Calculated properties

According to r²SCAN, orthorhombic Ag2Zn4Al5 [Pbam, #55] has a V/N of 16.1 A^3/atom.
According to r2SCAN0, tetragonal Na3LiSe2 [P-4m2, #115] has a theoretical smallest valence-to-conduction band gap at the same k-point of 4.251 eV.
At the r2SCAN with spin–orbit coupling level, monoclinic Sr3CeTh2P6 [C2/m, #12] shows a valence-band spin splitting of 0.00 meV, a valence-band linear Rashba/Dresselhaus spin-splitting coefficient of 0.00 eV Å, a spin-splitting energy ΔE (CB) of 0.00 meV and a SOC-induced spin-splitting parameter α (conduction band) of 0.00 eV Å.
According to r²SCAN, tetragonal RhTiSbO6 [P42nm, #102] has a formation energy of -1.97 eV/atom.
At the HSE level, Zr on Hf's site in HfO2 [Pca21] shows a defect magnetic moment μ in the q = 0 state of 0 μ_B and a defect magnetic moment μ in the q = -1 state of 1 μ_B.
At the r²SCAN level, monoclinic K5NaI6 [C2/m, #12] shows a r2SCAN band gap without spin-orbit coupling of 4.58 eV.
At the r²SCAN level, orthorhombic La3Ir2Pd2Sn4 [Immm, #71] shows a Fermi-level DOS projected onto La 5d orbitals (per eV per La atom) of 0.82, a Fermi-level DOS projected onto La 4f orbitals (per eV per La atom) of 0.087, a Fermi-level DOS projected onto Ir 5d orbitals (per eV per Ir atom) of 0.35, a Fermi-level DOS projected onto Pd 4d orbitals (per eV per Pd atom) of 0.18, a Fermi-level DOS projected onto Sn 5s orbitals (per eV per Sn atom) of 0.017 and a Fermi-level DOS projected onto Sn 5p orbitals (per eV per Sn atom) of 0.42.
At the r2SCAN+rVV10 with HSE06 band edges level, a film of cubic GaSb(100) on SnSe(010) (Cmcm) shows a ΔEv (film relative to the substrate) of 0.62 eV and a ΔEc (film relative to the substrate) of 0.74 eV.